{"formula": "Co5Si9P", "sg": "I-4", "xc": "r2SCAN", "formation enthalpy [eV atom⁻¹]": -0.40}
{"formula": "Al4Sb3As", "sg": "P-43m", "case": "inner-shell 3d5/2 electrons of Sb atoms", "xc": "HSE06", "binding energy relative to the valence band maximum [eV]": 524.48}
{"formula": "CaZn2IrO6", "sg": "C2/c", "xc": "r2SCAN", "average Bader volume of Ca [Å3]": 11.5, "average Bader volume of Zn [Å3]": 10.6, "average Bader volume of Ir [Å3]": 10.7, "average Bader volume of O [Å3]": 13.2}
{"formula": "Na3CaIn3Cl8", "sg": "R-3m", "xc": "r²SCAN+rVV10", "electron DOS effective mass [m0]": 0.60, "conduction-band effective DOS at room temperature [cm⁻³]": 1.2e+19, "splitting between the lowest and second-lowest conduction bands [eV]": 0.80, "hole effective mass [m0]": 1.4, "m*_DOS,h [m0]": 3.3, "VB effective density of states at room temperature [cm⁻³]": 1.5e+20}
{"formula": "TiSn2O4", "sg": "P42/mbc", "case": "Ti-site Nb", "xc": "DD-RSH-CAM", "(+/0) donor level above the valence band [eV]": 1.39, "(+/0) donor level below the conduction band [eV]": 0.93}
{"formula": "L12 LaSn3", "sg": "Pm-3m", "case": "(110) surface", "xc": "r2SCAN", "E_vac − E_F [eV]": 3.85}
{"formula": "C10H10AgN3O5", "sg": "P-1", "xc": "r²SCAN+rVV10 shifted to the HSE06 gap", "589 nm refractive index along an indicatrix axis inclined at 58° to a": 1.64, "refractive index (589 nm, 32° from c)": 1.88, "real part of the refractive index at 589 nm with the electric field 26° off the b axis": 1.95}
{"formula": "Ba3Pd2Ag2Zn4", "sg": "P-3m1", "xc": "r2SCAN", "formation enthalpy [eV atom⁻¹]": -0.30}